Simulation summary

Task: estimate the r²SCAN result for AgAl<sub>3</sub>Bi<sub>2</sub>Se<sub>2</sub> (silver aluminum bismuth selenide) (space group P-4m2).
Answer: formation energy from the elements -0.3 eV/atom

Q: What does r²SCAN give for Na2ZnGeS4 (space group I-4)?
A: The formation energy from the elements is -1.0 eV/atom.

Task: estimate the r²SCAN result for Ba4Os3O12 (space group R-3m).
Answer: formation energy from the elements -2.1 eV/atom

Q: What does r²SCAN give for the La-Mg-Pd-In compound LaMgPd<sub>4</sub>In<sub>2</sub> (space group R-3m)?
A: The formation energy from the elements is -0.7 eV/atom.

Task: estimate the r²SCAN result for KNaYF<sub>5</sub> (potassium sodium yttrium fluoride) (space group C2/c).
Answer: formation energy from the elements -3.7 eV/atom

Task: estimate the BLYP result for SrGeO3 (space group Pm-3m).
Answer: formation energy from the elements -2.1 eV/atom

Q: What does GGA-PBEsol give for the Ta-Al-Co compound Ta<sub>2</sub>Al<sub>3</sub>Co<sub>3</sub> (space group C222)?
A: The formation energy from the elements is -0.2 eV/atom.

Task: estimate the r²SCAN+U result for Na3LiNp2O6 (space group C2/m).
Answer: formation energy from the elements -2.7 eV/atom

Task: estimate the GGA-PBEsol result for Ca<sub>4</sub>Sn<sub>2</sub>N (calcium tin nitride) (space group I4<sub>1</sub>/amd).
Answer: formation energy from the elements -0.8 eV/atom

Q: What does r²SCAN+U give for BaLa<sub>2</sub>Co<sub>3</sub>O<sub>9</sub> (barium lanthanum cobalt oxide) (space group Cm)?
A: The formation energy from the elements is -2.3 eV/atom.

Q: What does r²SCAN give for K<sub>2</sub>ZrAs<sub>2</sub>O<sub>6</sub> (space group P-3m1)?
A: The formation energy from the elements is -2.2 eV/atom.

Task: estimate the r²SCAN+rVV10 result for GaTa<sub>4</sub>Te<sub>6</sub>Se<sub>2</sub> (space group Imm2).
Answer: formation energy from the elements -0.6 eV/atom

Q: What does r²SCAN+rVV10 give for zirconium disulphide (ZrS<sub>2</sub>) (space group P6<sub>3</sub>mc)?
A: The formation energy from the elements is -1.8 eV/atom.
Experiment gives ZrS2 (hexagonal, P-3m1) a formation enthalpy of -577.4 kJ/mol (298 K).

Task: estimate the r²SCAN result for the Zr-Pt-In compound ZrPt<sub>2</sub>In (space group Pmmm).
Answer: formation energy from the elements -0.9 eV/atom

Q: What does r²SCAN+rVV10 give for TaSbS<sub>4</sub> (space group P2/m)?
A: The formation energy from the elements is -0.7 eV/atom.

Task: estimate the PET-OMat-S (machine-learned potential) result for Mg<sub>2</sub>PbSe<sub>4</sub> (magnesium lead selenide) (space group I-42m).
Answer: formation energy from the elements -0.7 eV/atom